compound, symmetry, method, calculated energy gap [eV]
V4HfS8, No. 194, hybrid DFT (HSE06), 1.20